DFT results

Calculations on LaMgNi2Ge2 [P-3m1] with r²SCAN yield a volume of 18 Å³ per atom.